Calculated properties

r2SCAN gives La₂Rh₄Sn₃Ge [P-4m2, #115] a unit cell volume of 211.3 Å³ and a number of formula units Z of 1.
PBE gives CrTi₆C₄Nb [P-6m2, #187] a volume of the unit cell of 152.0 Å³ and a number of formula units Z of 1.
r2SCAN+U gives LiTiVO₄ [P4₃, #78] a unit cell volume of 292.6 Å³, a number of atoms in the cell of 28 and a volume per atom of 10.45 Å³.
r2SCAN predicts that GeIrS [P2₁/c, #14] has a cell volume (Z = 4) of 199.2 Å³.
PBE predicts that Zr₂Ir₇Te [I4/mmm, #139] has a unit cell volume (Z = 4) of 717.2 Å³.
PET-OMAD-S (machine-learned potential) gives purple plague (AuAl2) [Fm-3m] a unit cell volume (12 atoms) of 216.5 Å³ and a volume per atom of 18.04 Å³.
r2SCAN gives LiLuF₄ [I4/mcm, #140] a unit cell volume of 274.3 Å³ and a number of atoms in the cell of 24.
PET-OMAD-S (machine-learned potential) predicts that GeSi₃ [R-3m, #166] has a unit-cell volume (hexagonal axes) of 265.7 Å³ and a number of formula units Z of 3.
r2SCAN gives CaIr₂GaGe [I4mm, #107] a unit cell volume (10 atoms) of 180.1 Å³.
r2SCAN gives K₃LuSb₂O₆ [P-3m1, #164] a volume of the conventional unit cell (Z = 1) of 219.7 Å³.
PBE gives rock-salt LaS a unit-cell volume of 203.5 Å³, a number of formula units Z of 4 and a volume per atom of 25.44 Å³.
r2SCAN gives CsLiCdO₂ [C2/m, #12] a volume of the unit cell of 348.7 Å³ and a number of atoms in the cell of 20.